Calculated properties

1. RbBa₂PaO₅ (Immm, No. 71): r²SCAN shifted to the HSE06 gap na(589 nm) 1.87, RI at 589 nm (along b) 1.87, c-axis refractive index at 589 nm 1.94